Calculated properties

At the r²SCAN+rVV10 level, Sr₄Se₃S (P2/c, No. 13) shows an energy above the convex hull of 5 meV/atom, an E_coh per atom of 4.78 eV per atom and a crystal density of 4.35 g/cm³.

At the r2SCAN level, Ag2PdF4 (I4/mmm) shows an energy above the convex hull of 39 meV/atom, an E_coh per atom of 3.16 eV per atom and a crystal density of 6.30 g/cm³.

At the r²SCAN+rVV10 level, C10H8Cl2Cu2N2 (P-1) shows an energy above the convex hull of 243 meV/atom, an E_coh per atom of 4.95 eV per atom and a crystal density of 2.21 g/cm³.

According to r2SCAN, Bi₁₄O₃₄S₅ (C2, No. 5) has an energy above the convex hull of 31 meV/atom, an E_coh per atom of 4.10 eV per atom, a crystal density of 7.38 g/cm³ and a ΔE_f with SOC of -1.276 eV per atom.

At the r²SCAN+rVV10 level, Tl₂Li₂GeTe₄ (Fmm2, No. 42) shows an energy above the convex hull of 21 meV/atom, an E_coh per atom of 2.98 eV per atom, a crystal density of 6.39 g/cm³ and a ΔE_f with SOC of -0.504 eV per atom.

At the r2SCAN level, Cs₃LaN₁₈ (P1̄, No. 2) shows an energy above the convex hull of 90 meV/atom, an E_coh per atom of 4.35 eV per atom and a crystal density of 3.29 g/cm³.

According to r²SCAN+rVV10, Mg₂Ba₂P₃ (C2/m, No. 12) has an energy above the convex hull of 11 meV/atom, an E_coh per atom of 3.83 eV per atom and a crystal density of 3.74 g/cm³.

According to r²SCAN+rVV10, PuIn₂CsI₆ (P1, No. 1) has an energy above the convex hull of 64 meV/atom, an E_coh per atom of 2.94 eV per atom, a crystal density of 4.86 g/cm³ and a ΔE_f with SOC of -1.059 eV per atom.

According to r²SCAN+rVV10, PaNaRb₂Te₄ (P2/m, No. 10) has an energy above the convex hull of 6 meV/atom, an E_coh per atom of 3.63 eV per atom, a crystal density of 5.13 g/cm³ and a ΔE_f with SOC of -1.184 eV per atom.

At the r²SCAN+rVV10 level, Rb3Ce2USe6 (C2/m) shows an energy above the convex hull of 0.0 meV/atom, an E_coh per atom of 4.67 eV per atom, a crystal density of 5.28 g/cm³ and a ΔE_f with SOC of -1.872 eV per atom.

According to r2SCAN, RuY₂NaO₆ (P2₁/c, No. 14) has an energy above the convex hull of 12 meV/atom, an E_coh per atom of 5.92 eV per atom and a crystal density of 5.45 g/cm³.

According to r²SCAN+rVV10, C₁₅H₁₂BrNO₂S (P1̄, No. 2) has an energy above the convex hull of 233 meV/atom, an E_coh per atom of 5.08 eV per atom and a crystal density of 1.73 g/cm³.

According to r2SCAN, Ca₂B₂O₅ (P1̄, No. 2) has an energy above the convex hull of 30 meV/atom, an E_coh per atom of 6.45 eV per atom and a crystal density of 2.77 g/cm³. Measurements on Ca2B2O5 (P21/c) find a density of 2.85 g/cm³.

At the r2SCAN level, Lu₂O₂S (P3̄m1, No. 164) shows an energy above the convex hull of 0.0 meV/atom, an E_coh per atom of 6.92 eV per atom and a crystal density of 8.95 g/cm³. When Lu2O2S (P-3m1) is measured, the density is 8.9 g/cm³.

According to r²SCAN+rVV10, Fe₂FrSe₃ (Cmcm, No. 63) has an energy above the convex hull of 0.0 meV/atom, a crystal density of 5.59 g/cm³ and a ΔE_f with SOC of -0.800 eV per atom.

According to r2SCAN, Zn₄RbAs₂P (P4/mmm, No. 123) has an energy above the convex hull of 0.0 meV/atom, an E_coh per atom of 2.37 eV per atom and a crystal density of 5.05 g/cm³.

According to r2SCAN, SrBaH₂Cl₂ (P4mm, No. 99) has an energy above the convex hull of 13 meV/atom, an E_coh per atom of 3.68 eV per atom and a crystal density of 3.83 g/cm³.

According to r2SCAN, HfFeKS₃ (P2₁/m, No. 11) has an energy above the convex hull of 23 meV/atom, an E_coh per atom of 4.88 eV per atom, a crystal density of 4.60 g/cm³ and a ΔE_f with SOC of -1.418 eV per atom.

According to r²SCAN+rVV10, C3F4 (Pbcn) has an energy above the convex hull of 649 meV/atom, an E_coh per atom of 4.62 eV per atom and a crystal density of 2.34 g/cm³.

At the r²SCAN+rVV10 level, PaAt₄ (C2/m, No. 12) shows an energy above the convex hull of 5 meV/atom, a crystal density of 7.52 g/cm³ and a ΔE_f with SOC of -0.704 eV per atom.

According to r²SCAN+rVV10, β-PbO (Pbcm, No. 57) has an energy above the convex hull of 0.0 meV/atom, an E_coh per atom of 4.24 eV per atom, a crystal density of 9.64 g/cm³ and a ΔE_f with SOC of -1.150 eV per atom. When it is measured, the cohesive energy is 3.4134 eV per atom (yellow, 0 K), the density is 9.642 g/cm³ (massicot, X-ray density) and the formation enthalpy is -217.8 kJ/mol (298.15 K, yellow form).

At the r²SCAN+rVV10 level, NbOI₂Br (C2, No. 5) shows an energy above the convex hull of 2 meV/atom, an E_coh per atom of 4.13 eV per atom, a crystal density of 4.94 g/cm³ and a ΔE_f with SOC of -1.323 eV per atom.

According to r2SCAN, NASICON-type CaZr₄P₆O₂₄ has an energy above the convex hull of 0.0 meV/atom, an E_coh per atom of 6.26 eV per atom and a crystal density of 3.16 g/cm³.

According to r²SCAN+rVV10, ScK₂Cl₅ (Pnma, No. 62) has an energy above the convex hull of 11 meV/atom, an E_coh per atom of 4.02 eV per atom and a crystal density of 2.32 g/cm³.

At the r2SCAN level, CsNa₂Be₆B₅O₁₅ (C2, No. 5) shows an energy above the convex hull of 7 meV/atom, an E_coh per atom of 6.13 eV per atom and a crystal density of 2.70 g/cm³.

According to r²SCAN+rVV10, C₂₀H₁₂N₂O₂ (P1̄, No. 2) has an energy above the convex hull of 168 meV/atom, an E_coh per atom of 5.60 eV per atom and a crystal density of 1.57 g/cm³.

According to r²SCAN+rVV10, Ag₄TeCl₂ (Cc, No. 9) has an energy above the convex hull of 25 meV/atom, an E_coh per atom of 2.95 eV per atom, a crystal density of 6.45 g/cm³ and a ΔE_f with SOC of -0.397 eV per atom.

According to r²SCAN+rVV10, AmFr₄O₄ (C2/m, No. 12) has an energy above the convex hull of 0.0 meV/atom, a crystal density of 8.60 g/cm³ and a ΔE_f with SOC of -1.930 eV per atom.

At the r²SCAN+rVV10 level, Ag₂Te₂Se₅ (Ima2, No. 46) shows an energy above the convex hull of 75 meV/atom, an E_coh per atom of 2.75 eV per atom, a crystal density of 5.76 g/cm³ and a ΔE_f with SOC of 0.015 eV per atom.

According to r²SCAN+rVV10, Sr3MgBr8 (C222) has an energy above the convex hull of 84 meV/atom, an E_coh per atom of 3.79 eV per atom and a crystal density of 3.46 g/cm³.

According to r²SCAN+U, CoP₄O₁₁ (P1̄, No. 2) has an energy above the convex hull of 0.0 meV/atom and a crystal density of 2.99 g/cm³.

At the r²SCAN+rVV10 level, RbTlThCl6 (P-31c) shows an energy above the convex hull of 88 meV/atom, an E_coh per atom of 4.13 eV per atom, a crystal density of 3.85 g/cm³ and a ΔE_f with SOC of -2.172 eV per atom.